Simulation summary

AlNiCoSc2 (Imm2, No. 44) by r²SCAN => electronic density of states at the Fermi level N(EF) 0.68 per eV per atom
SbAlO2S (P4mm, No. 99) by LDA (remark: doubtful: the cell is unstable against strain in DFT) => K0 120 GPa